DFT results

Within MACE-MPA-0 (machine-learned potential), Ge3SSe3Te2 (Cm) (remark: doubtful: it includes the strain energy of another functional's geometry) is found to have a heat of formation of -0.1 eV per atom.